compound	space group	theory	remark	result
GdAsO₄	I4₁/amd, #141	HISS	other calculations of this phase find no net moment	magnetic moment 7.00 μB per formula unit
Ti₄Sc₅N₇	C2/m, #12	r2SCAN	-	M_tot per f.u. 0.00 μ_B
Si₂BP	R3m, #160	r2SCAN	-	total magnetic moment 0.00 μB per formula unit
KBaTaReO6	F-43m	HSE06	-	total magnetic moment 0.00 μB per formula unit